ordered Ba₀.₅Ca₀.₅CuZn (space group #164); r²SCAN; volume of the unit cell: 138.6 Å³; number of atoms in the cell: 6
Pb₃Sn₂HgS₆ (space group #12); PET-OMAD-S (machine-learned potential); unit cell volume: 579.5 Å³; number of formula units Z: 2
TiIrRhCd (space group #216); vdW-DF3-opt2; cell volume V (16 atoms): 246.4 Å³
TaMn₂Fe₆ (space group #36); r²SCAN; unit cell volume: 936.7 Å³; number of formula units Z: 8